First-principles data

Calculations on La2Au4Ge3Sb (space group P-4m2, #115) with r²SCAN yield an unscreened intraband plasma energy of 3.42 eV, a minimum unscreened plasma energy over polarizations of 2.71 eV, a lowest plasmon excitation energy of 12.52 eV, a plasmonic quality factor −ε_1/ε_2 at 633 nm of 0.01, a solar absorptance of an opaque sample of 42 % and a visible light transmittance of a 10 nm film of 21 %.